Simulation summary

Pd3BaO4 (Pm-3n, cubic) was studied in DFT (r2SCAN), where its cell volume equals 213.5 Å³ and its number of atoms in the cell equals 16.

CSiO4 (Cmmm, orthorhombic) was studied in MACE-MPA-0 (machine-learned potential) (remark: doubtful: it relaxed to a cell whose proportions differ from the given one's by over 8%), where its unit-cell volume (12 atoms) equals 110.1 Å³.

NiTaAs (Pnma, orthorhombic) was studied in DFT (r2SCAN), where its cell volume V (Z = 4) equals 168.4 Å³ and its volume per atom equals 14.03 Å³.

Within DFT-PBEsol, Ti2TaZrGe2 (P4mm, tetragonal) is found to have a unit cell volume (6 atoms) of 100.0 Å³.

Within DFT (r2SCAN), HgSbF6 (P42/mcm, tetragonal) is found to have a volume of the conventional unit cell (Z = 2) of 259.5 Å³ and a volume per atom of 16.22 Å³.

Ca5B3O9F (Cm, monoclinic) was studied in r2SCAN+D3, where its unit cell volume equals 447.1 Å³, its number of atoms in the cell equals 36 and its volume per atom equals 12.42 Å³.

InBi2AsTa4O16 (P1, triclinic) was studied in MACE-MPA-0 (machine-learned potential), where its cell volume equals 322.6 Å³, its number of formula units Z equals 1 and its volume per atom equals 13.44 Å³.

Within DFT (r2SCAN), ZnCuPd3 (Cmcm, orthorhombic) is found to have a unit cell volume (Z = 4) of 276.8 Å³.

Within DFT-PBE, B6P5N (P31m, trigonal) is found to have a unit cell volume (12 atoms) of 130.1 Å³.

Within DFT (r2SCAN), RhNbTi2 (P4/mmm, tetragonal) is found to have a unit-cell volume of 63.80 Å³ and a number of atoms in the cell of 4.

Within DFT (r2SCAN), B20 NiSi (P213, cubic) is found to have a volume of the conventional unit cell of 88.99 Å³ and a number of formula units Z of 4.

Within DFT (r2SCAN), Co2CuGe2 (P-6m2) is found to have a unit cell volume of 66.05 Å³, a number of atoms in the cell of 5 and a volume per atom of 13.21 Å³.

Within revPBE, defect chalcopyrite Ga2CdSe4 (I-4, tetragonal) is found to have a unit cell volume of 397.7 Å³, a number of formula units Z of 2 and a volume per atom of 28.41 Å³.

Within DFT (r2SCAN), Ga3Ta2Zr3C (P63/mcm, hexagonal) is found to have a conventional cell volume (18 atoms) of 303.1 Å³.

Co4HfSi2 (P42/mnm, tetragonal) was studied in DFT (r2SCAN), where its volume of the unit cell equals 174.2 Å³ and its number of atoms in the cell equals 14.

C7H8MnN4O3 (P-1, triclinic) was studied in r2SCAN+rVV10, where its unit cell volume (Z = 2) equals 428.3 Å³.